| formula | symmetry | method | resistivity × MFP, worst axis [×10⁻¹⁶ Ω m²] |
|---|---|---|---|
| CaIrPdGa<sub>2</sub> intermetallic | P4/nmm, No. 129 | r2SCAN | 19.5 |